Computed values

crystal	space group	functional	result
nickel disulfide	No. 166	r2SCAN+rVV10	unscreened free-electron (Drude) plasma energy 1.97 eV; interband threshold energy E_ib 0.45 eV; total solar absorptance of an opaque surface 50 %; fraction of daylight transmitted by a 10-nm-thick film 23 %; width of the hyperbolic frequency range 0.00 eV
LaFeAl9	P63/mmc	r2SCAN	unscreened free-electron (Drude) plasma energy 3.62 eV; ħω of the lowest plasmon 15.01 eV; plasmonic quality factor −ε_1/ε_2 at 633 nm 0.20; total solar absorptance of an opaque surface 33 %; fraction of daylight transmitted by a 10-nm-thick film 13 %; width of the hyperbolic frequency range 0.00 eV
Ba4Bi3ZnO12 (barium bismuth zinc oxide)	No. 229	r2SCAN	unscreened free-electron (Drude) plasma energy 2.63 eV; ħω of the lowest plasmon 1.13 eV; interband threshold energy E_ib 2.05 eV; transparency window width above the plasmon energy 0.91 eV; total solar absorptance of an opaque surface 78 %; fraction of daylight transmitted by a 10-nm-thick film 78 %
Ni9Zn2Ge	P4/mmm	r2SCAN	unscreened free-electron (Drude) plasma energy 3.91 eV; lowest unscreened intraband plasma energy over electric-field directions 3.51 eV; ħω of the lowest plasmon 16.45 eV; plasmonic quality factor −ε_1/ε_2 at 633 nm 0.55; total solar absorptance of an opaque surface 32 %; fraction of daylight transmitted by a 10-nm-thick film 21 %
Mg4InSn intermetallic	No. 123	r2SCAN	unscreened free-electron (Drude) plasma energy 4.17 eV; lowest unscreened intraband plasma energy over electric-field directions 3.68 eV; ħω of the lowest plasmon 1.39 eV; transparency window width above the plasmon energy 0.00 eV; total solar absorptance of an opaque surface 48 %; fraction of daylight transmitted by a 10-nm-thick film 15 %
LaCu9Zn3	C2/m	r2SCAN	unscreened free-electron (Drude) plasma energy 4.76 eV; lowest unscreened intraband plasma energy over electric-field directions 3.98 eV; ħω of the lowest plasmon 12.16 eV; plasmonic quality factor −ε_1/ε_2 at 633 nm 1.2; total solar absorptance of an opaque surface 28 %; fraction of daylight transmitted by a 10-nm-thick film 33 %
Ca2Pt3Cu intermetallic	No. 194	r2SCAN	unscreened free-electron (Drude) plasma energy 3.60 eV; lowest unscreened intraband plasma energy over electric-field directions 3.00 eV; plasmonic quality factor −ε_1/ε_2 at 633 nm 0.07; total solar absorptance of an opaque surface 43 %; fraction of daylight transmitted by a 10-nm-thick film 25 %; width of the hyperbolic frequency range 0.00 eV
LiMgPtSn intermetallic	No. 216	r2SCAN	unscreened free-electron (Drude) plasma energy 6.63 eV; ħω of the lowest plasmon 2.07 eV; transparency window width above the plasmon energy 0.21 eV; plasmonic quality factor −ε_1/ε_2 at 633 nm 1.3; total solar absorptance of an opaque surface 35 %; fraction of daylight transmitted by a 10-nm-thick film 81 %
PdPtAu4 intermetallic	No. 38	r2SCAN	unscreened free-electron (Drude) plasma energy 6.42 eV; lowest unscreened intraband plasma energy over electric-field directions 6.12 eV; ħω of the lowest plasmon 22.80 eV; plasmonic quality factor −ε_1/ε_2 at 633 nm 0.52; total solar absorptance of an opaque surface 34 %; fraction of daylight transmitted by a 10-nm-thick film 30 %
Mg8Au intermetallic	No. 139	r2SCAN	unscreened free-electron (Drude) plasma energy 6.68 eV; lowest unscreened intraband plasma energy over electric-field directions 6.32 eV; ħω of the lowest plasmon 10.71 eV; plasmonic quality factor −ε_1/ε_2 at 633 nm 2.0; total solar absorptance of an opaque surface 15 %; fraction of daylight transmitted by a 10-nm-thick film 20 %
Ag2Au8Zn3 intermetallic	No. 65	r2SCAN	unscreened free-electron (Drude) plasma energy 6.40 eV; lowest unscreened intraband plasma energy over electric-field directions 5.41 eV; plasmonic quality factor −ε_1/ε_2 at 633 nm 1.7; total solar absorptance of an opaque surface 22 %; fraction of daylight transmitted by a 10-nm-thick film 37 %; width of the hyperbolic frequency range 0.00 eV
HfNi4Ag intermetallic	No. 216	r2SCAN	unscreened free-electron (Drude) plasma energy 3.76 eV; ħω of the lowest plasmon 8.99 eV; plasmonic quality factor −ε_1/ε_2 at 633 nm 0.59; total solar absorptance of an opaque surface 37 %; fraction of daylight transmitted by a 10-nm-thick film 26 %; average imaginary part of the interband relative permittivity (800–2500 nm) 57
YAu2Cd	Fm-3m	r2SCAN	unscreened free-electron (Drude) plasma energy 6.59 eV; ħω of the lowest plasmon 11.19 eV; plasmonic quality factor −ε_1/ε_2 at 633 nm 2.0; total solar absorptance of an opaque surface 24 %; fraction of daylight transmitted by a 10-nm-thick film 49 %; average imaginary part of the interband relative permittivity (800–2500 nm) 34
Ta2FePd intermetallic	No. 123	r2SCAN	unscreened free-electron (Drude) plasma energy 5.14 eV; lowest unscreened intraband plasma energy over electric-field directions 4.12 eV; ħω of the lowest plasmon 15.84 eV; plasmonic quality factor −ε_1/ε_2 at 633 nm 0.29; total solar absorptance of an opaque surface 36 %; fraction of daylight transmitted by a 10-nm-thick film 24 %
CaMgAgSn2 intermetallic	No. 119	r2SCAN	unscreened free-electron (Drude) plasma energy 4.30 eV; lowest unscreened intraband plasma energy over electric-field directions 3.57 eV; ħω of the lowest plasmon 12.23 eV; total solar absorptance of an opaque surface 50 %; fraction of daylight transmitted by a 10-nm-thick film 26 %; width of the hyperbolic frequency range 0.31 eV
CaMg2PtAl3Ge2	Amm2	r2SCAN	unscreened free-electron (Drude) plasma energy 3.83 eV; lowest unscreened intraband plasma energy over electric-field directions 3.28 eV; ħω of the lowest plasmon 15.65 eV; total solar absorptance of an opaque surface 47 %; fraction of daylight transmitted by a 10-nm-thick film 16 %; width of the hyperbolic frequency range 0.00 eV
TiPdPtIn intermetallic	No. 216	r2SCAN	unscreened free-electron (Drude) plasma energy 3.93 eV; ħω of the lowest plasmon 12.64 eV; total solar absorptance of an opaque surface 47 %; fraction of daylight transmitted by a 10-nm-thick film 31 %; average imaginary part of the interband relative permittivity (800–2500 nm) 34
PdAs (palladium arsenide)	No. 194	r2SCAN	unscreened free-electron (Drude) plasma energy 6.71 eV; lowest unscreened intraband plasma energy over electric-field directions 6.42 eV; ħω of the lowest plasmon 8.07 eV; plasmonic quality factor −ε_1/ε_2 at 633 nm 1.1; total solar absorptance of an opaque surface 28 %; fraction of daylight transmitted by a 10-nm-thick film 29 %
Sr2IrGe2 (strontium iridium germanide)	No. 12	r2SCAN	unscreened free-electron (Drude) plasma energy 2.82 eV; lowest unscreened intraband plasma energy over electric-field directions 1.70 eV; ħω of the lowest plasmon 12.94 eV; total solar absorptance of an opaque surface 52 %; fraction of daylight transmitted by a 10-nm-thick film 36 %; width of the hyperbolic frequency range 0.00 eV
Rh3Al4 intermetallic	No. 166	r2SCAN	unscreened free-electron (Drude) plasma energy 5.45 eV; lowest unscreened intraband plasma energy over electric-field directions 4.49 eV; ħω of the lowest plasmon 19.90 eV; plasmonic quality factor −ε_1/ε_2 at 633 nm 0.23; total solar absorptance of an opaque surface 39 %; fraction of daylight transmitted by a 10-nm-thick film 28 %
BaMg2CoGa	P4/mmm	r2SCAN	unscreened free-electron (Drude) plasma energy 2.09 eV; lowest unscreened intraband plasma energy over electric-field directions 1.93 eV; ħω of the lowest plasmon 10.95 eV; total solar absorptance of an opaque surface 54 %; fraction of daylight transmitted by a 10-nm-thick film 27 %; width of the hyperbolic frequency range 0.00 eV
Ca2IrB10 (calcium iridium boride)	No. 55	r2SCAN	unscreened free-electron (Drude) plasma energy 2.96 eV; lowest unscreened intraband plasma energy over electric-field directions 2.31 eV; ħω of the lowest plasmon 18.05 eV; total solar absorptance of an opaque surface 63 %; fraction of daylight transmitted by a 10-nm-thick film 39 %; width of the hyperbolic frequency range 0.00 eV
SrLaRh2Ga4 intermetallic	No. 38	r2SCAN	unscreened free-electron (Drude) plasma energy 3.92 eV; lowest unscreened intraband plasma energy over electric-field directions 3.42 eV; ħω of the lowest plasmon 13.37 eV; plasmonic quality factor −ε_1/ε_2 at 633 nm 0.24; total solar absorptance of an opaque surface 41 %; fraction of daylight transmitted by a 10-nm-thick film 33 %
Pt2ZnGa4 intermetallic	No. 166	r2SCAN	unscreened free-electron (Drude) plasma energy 6.41 eV; lowest unscreened intraband plasma energy over electric-field directions 4.37 eV; ħω of the lowest plasmon 15.00 eV; plasmonic quality factor −ε_1/ε_2 at 633 nm 1.1; total solar absorptance of an opaque surface 30 %; fraction of daylight transmitted by a 10-nm-thick film 39 %
CaIrZnGa intermetallic	No. 36	r2SCAN	unscreened free-electron (Drude) plasma energy 4.24 eV; lowest unscreened intraband plasma energy over electric-field directions 1.85 eV; ħω of the lowest plasmon 13.56 eV; plasmonic quality factor −ε_1/ε_2 at 633 nm 0.48; total solar absorptance of an opaque surface 39 %; fraction of daylight transmitted by a 10-nm-thick film 30 %
Ni3ZnSi5	C2/c	r2SCAN	unscreened free-electron (Drude) plasma energy 5.55 eV; lowest unscreened intraband plasma energy over electric-field directions 5.02 eV; ħω of the lowest plasmon 19.42 eV; total solar absorptance of an opaque surface 42 %; fraction of daylight transmitted by a 10-nm-thick film 35 %; width of the hyperbolic frequency range 0.00 eV
HgTaS2 (mercury tantalum sulfide)	No. 166	r2SCAN+rVV10	unscreened free-electron (Drude) plasma energy 3.99 eV; lowest unscreened intraband plasma energy over electric-field directions 2.12 eV; ħω of the lowest plasmon 18.76 eV; plasmonic quality factor −ε_1/ε_2 at 633 nm 0.09; total solar absorptance of an opaque surface 57 %; fraction of daylight transmitted by a 10-nm-thick film 43 %
Y2Pd6Ge	P-3m1	r2SCAN	unscreened free-electron (Drude) plasma energy 4.27 eV; lowest unscreened intraband plasma energy over electric-field directions 2.98 eV; ħω of the lowest plasmon 10.65 eV; total solar absorptance of an opaque surface 42 %; fraction of daylight transmitted by a 10-nm-thick film 22 %; width of the hyperbolic frequency range 0.00 eV
ScHfNiIr	F-43m	r2SCAN	unscreened free-electron (Drude) plasma energy 3.73 eV; ħω of the lowest plasmon 13.36 eV; plasmonic quality factor −ε_1/ε_2 at 633 nm 0.06; total solar absorptance of an opaque surface 45 %; fraction of daylight transmitted by a 10-nm-thick film 43 %; average imaginary part of the interband relative permittivity (800–2500 nm) 39
VRhH (vanadium rhodium hydride)	No. 123	r2SCAN	unscreened free-electron (Drude) plasma energy 5.47 eV; lowest unscreened intraband plasma energy over electric-field directions 5.09 eV; ħω of the lowest plasmon 8.10 eV; plasmonic quality factor −ε_1/ε_2 at 633 nm 0.15; total solar absorptance of an opaque surface 36 %; fraction of daylight transmitted by a 10-nm-thick film 12 %
CoRuGa2 intermetallic	No. 123	r2SCAN	unscreened free-electron (Drude) plasma energy 4.56 eV; ħω of the lowest plasmon 20.23 eV; plasmonic quality factor −ε_1/ε_2 at 633 nm 0.03; total solar absorptance of an opaque surface 44 %; fraction of daylight transmitted by a 10-nm-thick film 33 %; average imaginary part of the interband relative permittivity (800–2500 nm) 28
Y4InN2S	No. 187	r2SCAN	unscreened free-electron (Drude) plasma energy 3.46 eV; lowest unscreened intraband plasma energy over electric-field directions 1.36 eV; ħω of the lowest plasmon 13.08 eV; total solar absorptance of an opaque surface 54 %; fraction of daylight transmitted by a 10-nm-thick film 40 %; width of the hyperbolic frequency range 0.00 eV